DFT results

Y2Pd3Ga4Al [P-4m2]
functional: DFT-r2SCAN
resistivity times mean free path along worst axis: 30.7 ×10⁻¹⁶ Ω m²

Fe₅Mn₇Sc [Cm]
functional: DFT-r2SCAN
resistivity times mean free path along worst axis: 33.0 ×10⁻¹⁶ Ω m²
spin polarisation of current: 39 %

NiSrAsH [P4/nmm]
functional: DFT-r2SCAN
resistivity times mean free path along worst axis: 332 ×10⁻¹⁶ Ω m²

ZnTiZrN [Cmcm]
functional: DFT-r2SCAN
resistivity times mean free path along worst axis: 29.0 ×10⁻¹⁶ Ω m²

MoPdAgO₅ [C2/c]
functional: DFT-r2SCAN
resistivity times mean free path along worst axis: 997 ×10⁻¹⁶ Ω m²
spin polarisation of current: -100 %

Co₃FeTi₂ [P-3m1]
functional: DFT-r2SCAN
resistivity times mean free path along worst axis: 17.3 ×10⁻¹⁶ Ω m²
spin polarisation of current: 45 %

GaFe₂Ba₃O₉ [P-3m1]
functional: r2SCAN+U
resistivity times mean free path along worst axis: 52.8 ×10⁻¹⁶ Ω m²
spin polarisation of current: 88 %

Rh₈CoFe₂ [C2/m]
functional: DFT-r2SCAN
resistivity times mean free path along worst axis: 18.5 ×10⁻¹⁶ Ω m²

Y₃CSe₂ [Fddd]
functional: DFT-r2SCAN
resistivity times mean free path along worst axis: 39.6 ×10⁻¹⁶ Ω m²

Ga₃CuCa₄ [Pmm2]
functional: DFT-r2SCAN
resistivity times mean free path along worst axis: 126 ×10⁻¹⁶ Ω m²

Ag₂MgY₃ [P4/mmm]
functional: DFT-r2SCAN
resistivity times mean free path along worst axis: 16.0 ×10⁻¹⁶ Ω m²

NbV2Mo [Pmma]
functional: DFT-r2SCAN
resistivity times mean free path along worst axis: 13.3 ×10⁻¹⁶ Ω m²

Zr2Rh5AlB2 [P4/mbm]
functional: DFT-r2SCAN
resistivity times mean free path along worst axis: 51.6 ×10⁻¹⁶ Ω m²

CoMn₃ [Immm]
functional: DFT-r2SCAN
resistivity times mean free path along worst axis: 20.5 ×10⁻¹⁶ Ω m²

Ga₄IrSc₅ [P4/mmm]
functional: DFT-r2SCAN
resistivity times mean free path along worst axis: 31.5 ×10⁻¹⁶ Ω m²

Bi₂Y₃Te [P-3m1]
functional: r2SCAN+rVV10
resistivity times mean free path along worst axis: 32.4 ×10⁻¹⁶ Ω m²